Calculations on Ti3VGa2 (space group Cmmm, #65) with r2SCAN with spin–orbit coupling yield a μ_orb of V (spins ∥ a) of -0.018 μB and a μ_orb of V (spins ∥ b) of -0.019 μB.

Calculations on Sc5FeCu4 (space group P4/mmm) with r2SCAN with spin–orbit coupling yield a μ_orb of Fe (spins ∥ a) of 0.057 μB.

Calculations on FeCoPd4 (space group P4/mmm, #123) with r2SCAN with spin–orbit coupling yield a m_orb(Co) for M ∥ c of 0.105 μB and a μ_orb of Co (spins ∥ a) of 0.074 μB.